Calculated properties

## tetragonal WPt (P4/mmm)
r2SCAN meta-GGA results
volume of the conventional unit cell: 30.58 Å³
number of formula units Z: 1

## tetragonal WNbGeSi3 (P4mm)
r2SCAN meta-GGA results
volume of the conventional unit cell: 86.23 Å³
number of atoms in the cell: 6

## monoclinic Cs6RbS (C2/c)
r2SCAN meta-GGA results
volume of the conventional unit cell (32 atoms): 3079 Å³

## NaSrInO3 (C2/m)
HSE06 hybrid DFT results
volume of the conventional unit cell: 328.6 Å³
number of formula units Z: 4